Crystal, Symmetry, Theory, "Electrons per atom (filled shells, Pd 4d)", "Band centre from the Fermi level (filled shells, Pd 4d) [eV]", "Electrons per atom (filled shells, Mn 3d)", "Band centre from the Fermi level (filled shells, Mn 3d) [eV]", "Electrons per atom (filled shells, Al 3p)", "Band centre from the Fermi level (filled shells, Al 3p) [eV]"
tetragonal Pd₂MnAl, P4/mmm, DFT (r2SCAN), 9.4, -3.80, 5.5, -3.33, 2.4, -3.83